DFT results

At the LDA level, ordered AlAs0.25Sb0.75 (space group Pmm2) shows a lowest optical phonon at the zone centre (negative if imaginary) of 62.59 cm⁻¹.
At the HSE06 level, chalcopyrite AgInS2 (space group I-42d) (+1.5% shear strain between [100] and [001]) shows a lowest optical phonon at the zone centre (negative if imaginary) of 38.97 cm⁻¹.
At the PBE0 level, In3Al2P3As2 (space group R3m) (at 3 GPa) shows a lowest optical phonon at the zone centre (negative if imaginary) of 38.42 cm⁻¹.
According to PBEsol, Ca2Mn4PbGe3 (space group Amm2) has a lowest optical phonon at the zone centre (negative if imaginary) of 63.65 cm⁻¹.
According to MACE-MPA-0 (machine-learned potential), SnHfSiGeO7 (space group P1) has a lowest optical phonon at the zone centre (negative if imaginary) of 56.53 cm⁻¹.
According to PET-MAD-S 1.6+D3(BJ) (machine-learned potential), ordered Cd0.25Hg0.75O (space group Pm) has a lowest optical phonon at the zone centre (negative if imaginary) of 44.51 cm⁻¹.
At the PET-OMAD-S (machine-learned potential) level, BaCd2O3 (space group P-3m1) shows a lowest optical phonon at the zone centre (negative if imaginary) of 64.60 cm⁻¹.
According to non-SCC DFTB (tight binding), Si5C3 (space group R3m) ([0001] axis strained uniaxially by +1%) (remark: doubtful: it relaxed to a cell whose proportions differ from the given one's by over 8%) has a lowest optical phonon at the zone centre (negative if imaginary) of 121.3 cm⁻¹.